Computed values

Crystal	Symmetry	System	Functional	Computed band gap [eV]
ScGa2AlN4	P-42m	-	DFT (r2SCAN)	2.97
Pb2Mn2STe3	C2/m	at the lattice parameters of Pb2Cd2STe3	PBEsol+DMFT	1.20
BaCuAgSnGe	Imm2	-	DFT (r2SCAN)	0.00
KCr2Te4	P2/m	-	r2SCAN+rVV10	0.00